{"compound": "Pmmn Cu3Sn(100) on Fm-3m Rh(111)", "method": "r2SCAN+rVV10", "work of separation [J/m²]": 3.96, "shortest distance across [Å]": 2.64, "contact potential [eV]": -0.499}
{"compound": "R-3c Zr3O(0001) on P-3m1 MgI2(0001)", "method": "r2SCAN+rVV10", "remark": "this method failed a lab check: work of separation", "work of separation [J/m²]": 0.422}
{"compound": "P63/mmc Hf(10-10) on P21/m HfS3(001)", "method": "r2SCAN+rVV10", "remark": "this method failed a lab check: work of separation", "work of separation [J/m²]": 3.64}
{"compound": "cubic Tl₂PtCl₆ (110) on cubic CdS (110)", "method": "r2SCAN+rVV10", "work of separation [J/m²]": 0.202, "shortest distance across [Å]": 2.74, "interface dipole [eV]": 0.0580}
{"compound": "Au(111) on HfN(001) (rock salt structure)", "method": "r2SCAN+rVV10", "work of separation [J/m²]": 2.79, "contact angle [degrees]": 0, "spacing [Å]": 2.56}
{"compound": "P21 HfZrO4(10-2) [ferroelectric hafnia (210)] on Pna21 ZnGeN2(010)", "method": "r2SCAN+rVV10", "work of separation [J/m²]": 1.91, "shortest distance across [Å]": 1.81, "interface dipole [eV]": -0.63}
{"compound": "tetragonal LuVO₄ (100) on tetragonal CsAgO (110)", "method": "r2SCAN+rVV10", "work of separation [J/m²]": 0.37, "shortest distance across [Å]": 2.82, "interface dipole [eV]": 1.71}
{"compound": "AlB2-type YSi₂ (101̄0) on tetragonal InGaP₂ (001) [zincblende (100)]", "method": "r2SCAN+rVV10", "remark": "this method failed a lab check: work of separation", "work of separation [J/m²]": 1.68}
{"compound": "tetragonal Sn (101) on tetragonal NbP (103), lattice match 4", "method": "r2SCAN+rVV10", "work of separation [J/m²]": 1.36, "shortest distance across [Å]": 2.69, "contact potential [eV]": -0.896}
{"compound": "orthorhombic Ti₉Se₂ (010) on orthorhombic HfSi₂ (021)", "method": "r2SCAN+rVV10", "work of separation [J/m²]": 2.12, "shortest distance across [Å]": 2.42, "contact potential [eV]": -0.831}
{"compound": "cubic CaTe (100) on cubic LuNiSb (100)", "method": "r2SCAN+rVV10", "work of separation [J/m²]": 1.61, "shortest distance across [Å]": 2.68, "interface dipole [eV]": -0.770}
{"compound": "C49 ZrSi₂ (001) on zircon-type HfSiO₄ (110)", "method": "r2SCAN+rVV10", "remark": "this method failed a lab check: work of separation", "work of separation [J/m²]": 0.92}
{"compound": "orthorhombic YGe₃ (010) on α-W (110)", "method": "r2SCAN+rVV10", "work of separation [J/m²]": 4.05, "shortest distance across [Å]": 2.52, "contact potential [eV]": 0.00418}
{"compound": "orthorhombic ScAlN₂ (110) [wurtzite (10-10)] on sillenite Bi₁₂SiO₂₀ (110)", "method": "r2SCAN+rVV10", "work of separation [J/m²]": 1.92, "shortest distance across [Å]": 1.84, "interface dipole [eV]": 0.136}
{"compound": "orthorhombic Co₂Si (101) on monoclinic La₂Si₂O₇ (001)", "method": "r2SCAN+rVV10", "remark": "this method failed a lab check: work of separation", "work of separation [J/m²]": 1.45}
{"compound": "rhombohedral PdCoO₂ (011̄2) on orthorhombic PtSi (100)", "method": "r2SCAN+rVV10", "work of separation [J/m²]": 2.17, "shortest distance across [Å]": 1.69, "contact potential [eV]": 0.02}
{"compound": "monoclinic HfSe₃ (001) on orthorhombic CaTiO₃ (010), lattice match 3", "method": "r2SCAN+rVV10", "work of separation [J/m²]": 0.433, "shortest distance across [Å]": 2.97, "interface dipole [eV]": -0.463}
{"compound": "Pt₃Sn (111)/BaO-terminated cubic perovskite-type BaZrO₃ (001)", "method": "r2SCAN+rVV10", "remark": "this method failed a lab check: a work of adhesion's change between two substrates", "work of separation [J/m²]": 0.910, "work of adhesion (at most twice the metal's surface energy) [J/m²]": 0.907, "contact angle [degrees]": 118}
{"compound": "cubic LuS (100) on hexagonal NbSi₂ (101̄1)", "method": "r2SCAN+rVV10", "work of separation [J/m²]": 1.94, "shortest distance across [Å]": 2.74, "contact potential [eV]": -2.65}
{"compound": "P63/mmc InGaO3(0001) on P42/mnm MgF2(101)", "method": "r2SCAN+rVV10", "work of separation [J/m²]": 0.834, "shortest distance across [Å]": 1.91, "interface dipole [eV]": -0.420}
{"compound": "Cd (0001)/CrB-type NbB (111)", "method": "r2SCAN+rVV10", "work of separation [J/m²]": 2.03, "work of adhesion (at most twice the metal's surface energy) [J/m²]": 0.92, "contact angle [degrees]": 0, "spacing [Å]": 2.27}
{"compound": "hexagonal MoC (101̄0) on cubic TiN (100), lattice match 2", "method": "r2SCAN+rVV10", "work of separation [J/m²]": 2.28, "shortest distance across [Å]": 2.15, "contact potential [eV]": 2.71}
{"compound": "tetragonal Tb₂O₂Te (101) on cubic BaO (100)", "method": "r2SCAN+rVV10", "work of separation [J/m²]": 1.28, "shortest distance across [Å]": 2.22, "interface dipole [eV]": 0.916}
{"compound": "tetragonal Ga₂Te₅ (100) on tetragonal MgF₂ (100)", "method": "r2SCAN+rVV10", "work of separation [J/m²]": 0.128, "shortest distance across [Å]": 3.10, "interface dipole [eV]": -0.198}